First-principles data

formula  symmetry  functional  result
stibnite (Sb2S3)  Pnma  r2SCAN+rVV10  unit-cell volume (20 atoms) 523.2 Å³
BiNiO3  Pm-3m  r²SCAN  unit cell volume (Z = 1) 54.08 Å³
Sc2HfO  P63/mmc  GGA-PBEsol  unit cell volume 132.5 Å³; number of formula units Z 2; volume per atom 16.57 Å³
B2PAs  R3m  MACE-MPA-0 (machine-learned potential)  cell volume V (hexagonal axes, Z = 3) 152.9 Å³; volume per atom 12.74 Å³
Pb2TeS  P4/mmm  GGA-PBE  unit cell volume (4 atoms) 126.6 Å³
InGa4As2Sb3  I-4m2  PET-OMAD-S+D3(BJ) (machine-learned potential)  unit cell volume 525.9 Å³; number of formula units Z 2
ZnInPSe  R3m  N12  volume of the conventional unit cell (hexagonal axes) 287.1 Å³; number of atoms in the cell 12; volume per atom 23.92 Å³
GeSbS  Pnna  r2SCAN+rVV10  conventional cell volume (24 atoms) 692.6 Å³; volume per atom 28.86 Å³
Lu2OCl4  P42/nnm  r²SCAN  unit cell volume 645.4 Å³; number of atoms in the cell 28
Li  Im-3m  GGA-PBEsol  unit cell volume (2 atoms) 39.53 Å³
GaAlAs2  P3m1  GGA-PBEsol  unit-cell volume (12 atoms) 273.8 Å³
Hf2Pd3Ag  P4mm  BEEF-vdW  conventional cell volume (6 atoms) 106.8 Å³; volume per atom 17.80 Å³
Zr3Ru3Ge2Si  P-62m  r2SCAN+SOC  cell volume (Z = 1) 146.2 Å³
WTeO6  P2/c  r2SCAN+U  cell volume V (32 atoms) 387.8 Å³
PbSiGe2  Pmm2  r²SCAN  cell volume V 104.6 Å³; number of atoms in the cell 4; volume per atom 26.15 Å³
LaPd2Si2  I4/mmm  r²SCAN  unit cell volume 182.9 Å³; number of atoms in the cell 10
W2Be2C3  P63/mmc  r²SCAN  volume of the conventional unit cell 123.3 Å³; number of formula units Z 2
zinc silicate  Cmmm  HSE  volume of the conventional unit cell 135.2 Å³; number of formula units Z 2
TiTaRe2  Pmmm  GGA-PBEsol  unit cell volume (4 atoms) 61.25 Å³; volume per atom 15.31 Å³
Sc2RuAl  P4/mmm  r²SCAN  unit cell volume 70.60 Å³; number of atoms in the cell 4
Zr5W  P-6m2  r2SCAN+rVV10  unit cell volume 132.5 Å³; number of atoms in the cell 6
TlCuSe  Cmcm  r²SCAN  cell volume V (12 atoms) 325.8 Å³
Hg4MgS5  R-3m  HISS  volume of the conventional unit cell (hexagonal axes) 603.0 Å³; number of formula units Z 3
Ge4Se7O  P1  GGA-PBEsol  unit cell volume 307.5 Å³; number of formula units Z 1